First-principles data

Q: What does HSE06 with spin–orbit coupling give for hole transport in potassium tetrafluoridobromate(III) (KBrF4) in I4/mcm, no. 140 (remark: The holes are so heavy that they may hop rather than move in bands, which the calculation assumes)?
A: The thermopower at 600 K for a doping level of 1e+18 cm⁻³ is 852 uV/K, the thermopower at 600 K for a doping level of 1e+19 cm⁻³ is 654 uV/K, the thermopower at 600 K for a doping level of 1e+20 cm⁻³ is 455 uV/K and the thermopower at 600 K for a doping level of 1e+21 cm⁻³ is 252 uV/K.

Q: What does r²SCAN with spin–orbit coupling give for hole transport in orthorhombic strontium zirconium trioxide in Pnma, no. 62?
A: The thermopower at 600 K for a doping level of 1e+18 cm⁻³ is 863 uV/K, the thermopower at 600 K for a doping level of 1e+19 cm⁻³ is 664 uV/K, the thermopower at 600 K for a doping level of 1e+20 cm⁻³ is 466 uV/K and the thermopower at 600 K for a doping level of 1e+21 cm⁻³ is 269 uV/K.

Q: What does r²SCAN with spin–orbit coupling give for electrons as charge carriers in 6H-rubidium magnesium hydride?
A: The thermopower at 600 K for a doping level of 1e+18 cm⁻³ is -468 uV/K, the thermopower at 600 K for a doping level of 1e+19 cm⁻³ is -273 uV/K and the thermopower at 600 K for a doping level of 1e+20 cm⁻³ is -105 uV/K.

Task: estimate the HSE06 with spin–orbit coupling result for electrons as charge carriers in HgS3Zn2 in Fdd2, no. 43.
Answer: thermopower at 600 K for a doping level of 1e+18 cm⁻³ -362 uV/K, thermopower at 600 K for a doping level of 1e+19 cm⁻³ -177 uV/K and thermopower at 600 K for a doping level of 1e+20 cm⁻³ -56 uV/K

Task: estimate the r²SCAN with spin–orbit coupling result for holes in Sc2Pt3Si2 in Pbam (remark: The undoped crystal's own electrons and holes change the coefficient by 10 μV/K or more up to 10²¹ per cm³ at 300 K, up to 10²¹ at 600 K and up to 10²¹ at 900 K, and the second set's often at heavier doping and lower temperature too. Those values hang on the overlap, and on giving electrons and holes the same relaxation time. HSE06 gives these bands no gap).
Answer: thermopower at 600 K for a doping level of 1e+18 cm⁻³ 12 uV/K, thermopower at 600 K for a doping level of 1e+19 cm⁻³ 12 uV/K, thermopower at 600 K for a doping level of 1e+20 cm⁻³ 12 uV/K and thermopower at 600 K for a doping level of 1e+21 cm⁻³ 10 uV/K

Task: estimate the HSE06 with spin–orbit coupling result for electrons as charge carriers in kaolinite (Al2H4O9Si2).
Answer: thermopower at 600 K for a doping level of 1e+18 cm⁻³ -490 uV/K, thermopower at 600 K for a doping level of 1e+19 cm⁻³ -294 uV/K and thermopower at 600 K for a doping level of 1e+20 cm⁻³ -121 uV/K

Q: What does r²SCAN with spin–orbit coupling give for electrons as charge carriers in Ba2FInO3 in P4/nmm, no. 129?
A: The thermopower at 600 K for a doping level of 1e+18 cm⁻³ is -474 uV/K, the thermopower at 600 K for a doping level of 1e+19 cm⁻³ is -280 uV/K and the thermopower at 600 K for a doping level of 1e+20 cm⁻³ is -117 uV/K.

Task: estimate the r²SCAN with spin–orbit coupling result for hole transport in Bi2FInS4 in C2/m, no. 12.
Answer: thermopower at 600 K for a doping level of 1e+18 cm⁻³ 756 uV/K, thermopower at 600 K for a doping level of 1e+19 cm⁻³ 558 uV/K, thermopower at 600 K for a doping level of 1e+20 cm⁻³ 361 uV/K and thermopower at 600 K for a doping level of 1e+21 cm⁻³ 175 uV/K

Task: estimate the r²SCAN with spin–orbit coupling result for hole transport in As2O8SrZr in C2/m, no. 12.
Answer: thermopower at 600 K for a doping level of 1e+18 cm⁻³ 799 uV/K, thermopower at 600 K for a doping level of 1e+19 cm⁻³ 601 uV/K, thermopower at 600 K for a doping level of 1e+20 cm⁻³ 402 uV/K and thermopower at 600 K for a doping level of 1e+21 cm⁻³ 201 uV/K

Task: estimate the HSE06 with spin–orbit coupling result for electrons in ThP2O7 in Pa-3.
Answer: thermopower at 600 K for a doping level of 1e+18 cm⁻³ -495 uV/K, thermopower at 600 K for a doping level of 1e+19 cm⁻³ -299 uV/K and thermopower at 600 K for a doping level of 1e+20 cm⁻³ -120 uV/K

Task: estimate the r²SCAN with spin–orbit coupling result for hole transport in Ba2O5Y2 in C2/m, no. 12.
Answer: thermopower at 600 K for a doping level of 1e+18 cm⁻³ 702 uV/K, thermopower at 600 K for a doping level of 1e+19 cm⁻³ 504 uV/K, thermopower at 600 K for a doping level of 1e+20 cm⁻³ 308 uV/K and thermopower at 600 K for a doping level of 1e+21 cm⁻³ 128 uV/K

Q: What does HSE06 with spin–orbit coupling give for hole transport in wurtzite GeSi?
A: The thermopower at 600 K for a doping level of 1e+18 cm⁻³ is 478 uV/K, the thermopower at 600 K for a doping level of 1e+19 cm⁻³ is 290 uV/K and the thermopower at 600 K for a doping level of 1e+20 cm⁻³ is 136 uV/K.

Task: estimate the r²SCAN with spin–orbit coupling result for electrons in Hf2CuGe4 in Cmcm (remark: The undoped crystal's own electrons and holes change the coefficient by 10 μV/K or more up to 10²⁰ per cm³ at 300 K, up to 10²¹ at 600 K and up to 10²¹ at 900 K, and the second set's often at heavier doping and lower temperature too. Those values, of which some even have their sign reversed, hang on the overlap, and on giving electrons and holes the same relaxation time).
Answer: thermopower at 600 K for a doping level of 1e+21 cm⁻³ 11 uV/K

Task: estimate the r²SCAN with spin–orbit coupling result for hole transport in gamma-indium sesquiselenide.
Answer: thermopower at 600 K for a doping level of 1e+18 cm⁻³ 662 uV/K, thermopower at 600 K for a doping level of 1e+19 cm⁻³ 465 uV/K, thermopower at 600 K for a doping level of 1e+20 cm⁻³ 273 uV/K and thermopower at 600 K for a doping level of 1e+21 cm⁻³ 104 uV/K

Q: What does r²SCAN with spin–orbit coupling give for hole transport in Cs2P2Si in Ibam, no. 72?
A: The thermopower at 600 K for a doping level of 1e+18 cm⁻³ is 600 uV/K, the thermopower at 600 K for a doping level of 1e+19 cm⁻³ is 403 uV/K, the thermopower at 600 K for a doping level of 1e+20 cm⁻³ is 217 uV/K and the thermopower at 600 K for a doping level of 1e+21 cm⁻³ is 74 uV/K.

Q: What does HSE06 with spin–orbit coupling give for electrons as charge carriers in As2Ca2OSr2 in I4/mmm, no. 139?
A: The thermopower at 600 K for a doping level of 1e+18 cm⁻³ is -442 uV/K, the thermopower at 600 K for a doping level of 1e+19 cm⁻³ is -248 uV/K and the thermopower at 600 K for a doping level of 1e+20 cm⁻³ is -93 uV/K.

Task: estimate the r²SCAN with spin–orbit coupling result for holes in half-Heusler VRuSb in F-43m (remark: The undoped crystal's own electrons and holes change the coefficient by 10 μV/K or more up to 10¹⁹ per cm³ at 600 K and up to 10²⁰ at 900 K, and the second set's often at heavier doping and lower temperature too. Those values, of which some even have their sign reversed, hang on the gap, and on giving electrons and holes the same relaxation time. HSE06 gives these bands a gap of 1.05 eV).
Answer: thermopower at 600 K for a doping level of 1e+18 cm⁻³ 23 uV/K, thermopower at 600 K for a doping level of 1e+19 cm⁻³ 405 uV/K, thermopower at 600 K for a doping level of 1e+20 cm⁻³ 346 uV/K and thermopower at 600 K for a doping level of 1e+21 cm⁻³ 172 uV/K

Task: estimate the r²SCAN with spin–orbit coupling result for holes in monoclinic CoSb2 in P21/c (remark: The undoped crystal's own electrons and holes change the coefficient by 10 μV/K or more up to 10²⁰ per cm³ at 300 K, up to 10²⁰ at 600 K and up to 10²¹ at 900 K, and the second set's often at heavier doping and lower temperature too. Those values, of which some even have their sign reversed, hang on the overlap, and on giving electrons and holes the same relaxation time. HSE06 gives these bands no gap).
Answer: thermopower at 600 K for a doping level of 1e+18 cm⁻³ -1 uV/K, thermopower at 600 K for a doping level of 1e+19 cm⁻³ 1 uV/K, thermopower at 600 K for a doping level of 1e+20 cm⁻³ 21 uV/K and thermopower at 600 K for a doping level of 1e+21 cm⁻³ 48 uV/K

Task: estimate the r²SCAN with spin–orbit coupling result for hole transport in elpasolite F6GaKRb2 (remark: The holes are so heavy that they may hop rather than move in bands, which the calculation assumes).
Answer: thermopower at 600 K for a doping level of 1e+18 cm⁻³ 897 uV/K, thermopower at 600 K for a doping level of 1e+19 cm⁻³ 699 uV/K, thermopower at 600 K for a doping level of 1e+20 cm⁻³ 500 uV/K and thermopower at 600 K for a doping level of 1e+21 cm⁻³ 301 uV/K

Q: What does HSE06 with spin–orbit coupling give for holes in C6H6CuN5 in Pmmn?
A: The thermopower at 600 K for a doping level of 1e+18 cm⁻³ is 782 uV/K, the thermopower at 600 K for a doping level of 1e+19 cm⁻³ is 583 uV/K, the thermopower at 600 K for a doping level of 1e+20 cm⁻³ is 385 uV/K and the thermopower at 600 K for a doping level of 1e+21 cm⁻³ is 184 uV/K.

Q: What does HSE06 with spin–orbit coupling give for hole transport in M'-yttrium orthotantalate?
A: The thermopower at 600 K for a doping level of 1e+18 cm⁻³ is 721 uV/K, the thermopower at 600 K for a doping level of 1e+19 cm⁻³ is 523 uV/K, the thermopower at 600 K for a doping level of 1e+20 cm⁻³ is 329 uV/K and the thermopower at 600 K for a doping level of 1e+21 cm⁻³ is 163 uV/K.

Task: estimate the HSE06 with spin–orbit coupling result for holes in TiGeTe6 in C2/m.
Answer: thermopower at 600 K for a doping level of 1e+18 cm⁻³ 302 uV/K, thermopower at 600 K for a doping level of 1e+19 cm⁻³ 379 uV/K, thermopower at 600 K for a doping level of 1e+20 cm⁻³ 192 uV/K and thermopower at 600 K for a doping level of 1e+21 cm⁻³ 18 uV/K

Q: What does HSE06 with spin–orbit coupling give for hole transport in tetradymite-type Bi2SeTe2 in R-3m, no. 166?
A: The thermopower at 600 K for a doping level of 1e+18 cm⁻³ is 18 uV/K, the thermopower at 600 K for a doping level of 1e+19 cm⁻³ is 290 uV/K, the thermopower at 600 K for a doping level of 1e+20 cm⁻³ is 206 uV/K and the thermopower at 600 K for a doping level of 1e+21 cm⁻³ is 68 uV/K.

Q: What does r²SCAN with spin–orbit coupling give for electrons in Ga7Te10 in R32 (remark: The undoped crystal's own electrons and holes change the coefficient by 10 μV/K or more up to 10¹⁸ per cm³ at 900 K, and the second set's often at heavier doping and lower temperature too. Those values hang on the gap, and on giving electrons and holes the same relaxation time. r2SCAN usually makes a gap too narrow. In the DFT code and without spin-orbit coupling, HSE06 gives these bands a gap of 1.58 eV)?
A: The thermopower at 600 K for a doping level of 1e+18 cm⁻³ is -690 uV/K, the thermopower at 600 K for a doping level of 1e+19 cm⁻³ is -492 uV/K, the thermopower at 600 K for a doping level of 1e+20 cm⁻³ is -295 uV/K and the thermopower at 600 K for a doping level of 1e+21 cm⁻³ is -106 uV/K.